formula & space group & case & theory & ratio of the lowest phonon gap's upper edge to its lower (1 if there is no gap) by PBEsol & zero-point energy by PBEsol [meV per atom] & vibrational entropy at 298 K by PBEsol [J/(mol K)] & mean frequency of Na's vibrations by PBEsol [cm⁻¹] & mean force constant of Na by PBEsol [N/m] & root-mean-square displacement of Na along one axis at 0 K by PBEsol [Å] \\
\hline
rhombohedral NaAcPo$_2$ & R-3m & element: Na & PBEsol, harmonic & 1 & 14.5 & 209.2 & 114 & 18 & 0.0829 \\